* W₂PtNi [Pmmm, #47]: EAM (force field) unit cell volume (Z = 1) 60.77 Å³, volume per atom 15.19 Å³
* ScGa₂N₃ [Imm2, #44]: PET-OMAD-S (machine-learned potential) unit cell volume (12 atoms) 147.4 Å³